Calculated properties

Crystal & Symmetry & Method & Result & expt. \\
\hline
tetragonal Ni$_2$AuAl$_3$ & P4/mmm & r2SCAN meta-GGA & energy above hull 50 meV/atom; cohesive energy 4.45 eV/atom; states at Fermi level 0.30 per eV per atom; unenhanced Sommerfeld coefficient 4.20 mJ/(mol K²); density 8.31 g/cm³; formation energy with spin-orbit coupling -0.545 eV/atom & - \\
D8m W$_5$Si$_3$ & - & r²SCAN, harmonic, at constant volume & harmonic heat capacity at 298 K by r2SCAN 177.6 J/(mol K) & heat capacity = 43.31 cal/(mol K) (293 K) \\